DFT results

Ga3BAs4 (P-43m) by PET-OMat-S (machine-learned potential) -> ΔH_mix relative to GaAs (F-43m) and BAs (F-43m) 108.7 meV atom⁻¹